At the DFT (PBEsol) level, ZrTi2AlIn2 (space group I4/mmm) shows a volume of the conventional unit cell (24 atoms) of 444.7 Å³ and a volume per atom of 18.53 Å³.
At the DFT (PBEsol) level, layered Cs3Sb2I9 shows a unit cell volume of 618.5 Å³ and a number of formula units Z of 1.